{"compound": "HBr phase III", "system": "under an applied pressure of 1.5 GPa", "method": "r²SCAN+D3(BJ)", "wavenumber of the lowest-lying optical phonon at the Brillouin zone centre (negative if imaginary) [cm^-1]": 60.35}
{"compound": "K2SCl4", "space_group": "I4/mmm", "method": "WC", "wavenumber of the lowest-lying optical phonon at the Brillouin zone centre (negative if imaginary) [cm^-1]": 50.41}
{"compound": "trigonal AgZn2", "space_group": "P-3m1", "method": "HSE06 hybrid DFT", "wavenumber of the lowest-lying optical phonon at the Brillouin zone centre (negative if imaginary) [cm^-1]": 71.78}
{"compound": "6H-SiC", "space_group": "P63mc", "system": "-0.5% (10-10) biaxial strain", "method": "DFT (PBEsol)", "wavenumber of the lowest-lying optical phonon at the Brillouin zone centre (negative if imaginary) [cm^-1]": 139.1, "average electronic part of the relative permittivity": 7.162, "directionally averaged long-wavelength refractive index": 2.676, "experimental value": "unstrained SiC (6H, P63mc): electronic permittivity = 6.7 (300 K); unstrained SiC (α, 6H, P63mc): refractive index = 2.67"}